P2-sodium cobalt oxide
functional: r²SCAN+rVV10
volume: 9.2 Å³ per atom

triclinic CoAu<sub>3</sub>(NH<sub>3</sub>)<sub>6</sub>(CN)<sub>6</sub>·2H<sub>2</sub>O (space group P-1)
functional: r²SCAN+rVV10
hole mass (at 10° from [110]): 2.0 m_e
hole mass (at 5° from [1−10]): 3.5 m_e